Q: What does r2SCAN meta-GGA give for ZrPdAu2 in Pmmn?
A: The mean interband ε2 from 800 to 2500 nm is 27.

Task: estimate the r2SCAN meta-GGA result for ScRu2RhGa4 in R-3m.
Answer: mean interband ε2 from 800 to 2500 nm 22

Task: estimate the r2SCAN meta-GGA result for V13W3 in Amm2.
Answer: mean interband ε2 from 800 to 2500 nm 16

Task: estimate the r2SCAN meta-GGA result for the Lu-Pd-Ga compound Lu3Pd2Ga9 in Immm.
Answer: mean interband ε2 from 800 to 2500 nm 39

Q: What does r2SCAN meta-GGA give for Yb4Ge3Si in Pmm2?
A: The mean interband ε2 from 800 to 2500 nm is 22.

Q: What does r2SCAN meta-GGA give for the Hf-Pt compound Hf2Pt in I4/mmm?
A: The mean interband ε2 from 800 to 2500 nm is 27.

Task: estimate the r2SCAN meta-GGA result for the Ag-Zn-In compound Ag9ZnIn2 in P4/mmm.
Answer: mean interband ε2 from 800 to 2500 nm 24

Task: estimate the r2SCAN meta-GGA result for the zinc arsenide ZnAs in Imm2.
Answer: mean interband ε2 from 800 to 2500 nm 7.2

Q: What does r2SCAN meta-GGA give for the zirconium aluminum tin carbide Zr4AlSnC2 in P-6m2?
A: The mean interband ε2 from 800 to 2500 nm is 26.

Q: What does r2SCAN meta-GGA give for the magnesium nickel antimonide Mg4Ni5Sb4 in R3m?
A: The mean interband ε2 from 800 to 2500 nm is 15.

Q: What does r2SCAN meta-GGA give for BaZnGaAl2 in I4mm?
A: The mean interband ε2 from 800 to 2500 nm is 24.

Q: What does r2SCAN meta-GGA give for the Pd-Cu-Ag compound Pd6CuAg2 in C2/m?
A: The mean interband ε2 from 800 to 2500 nm is 50.

Q: What does r2SCAN meta-GGA give for the Sr-Au-Al compound SrAu6Al in R-3m?
A: The mean interband ε2 from 800 to 2500 nm is 36.